crystal	space group	functional	result
ZnVSi₂O₆	C2/c	r2SCAN+U	mean field temperature 196 K; Curie Weiss temperature -196 K; magnon bandwidth 34 meV; fastest magnon speed 14 km/s; slowest magnon speed 2.1 km/s
ordered In₀.₅Ga₀.₅Se	P3m1	r2SCAN+rVV10	volume 26.9 Å³/atom
Li₄Ga	R3̄m	r²SCAN	absorption of a small sphere in water (400 to 700 nm) 40 μm²/μm³; absorption of a small sphere in water (700 to 1350 nm) 3.1 μm²/μm³
ZrMo₅	C2/m	r²SCAN	interband ε2 (3 eV) 23; interband ε2 (5 eV) 16
CeScNi2Ge2	P-3m1	r²SCAN	states at the Fermi level per eV per atom of its element (Ce 5d) 0.42; states at the Fermi level per eV per atom of its element (Ce 4f) 1.17; states at the Fermi level per eV per atom of its element (Sc 3d) 0.24; states at the Fermi level per eV per atom of its element (Ni 3d) 0.37; states at the Fermi level per eV per atom of its element (Ge 4s) 0.009; states at the Fermi level per eV per atom of its element (Ge 4p) 0.25
RbFe₂Se₃	Cmcm	r2SCAN + spin-orbit coupling	orbital moments (spins along [1 0.03 0], Fe) 0.057 μB; orbital moments (spins along c, Fe) 0.062 μB
LaIr₂Si₂N	I4/mmm	r²SCAN	plasma frequency 4.15 eV; rms Fermi velocity 5.95 ×10⁵ m/s; resistivity times mean free path 17.9 ×10⁻¹⁶ Ω m²; lowest plasma frequency 3.94 eV; highest plasma frequency 4.52 eV; resistivity times mean free path along best axis 17.9 ×10⁻¹⁶ Ω m²
cubic GaMo₄Se₈	-	r²SCAN	cohesive energy 4.21 eV/atom; density 6.69 g/cm³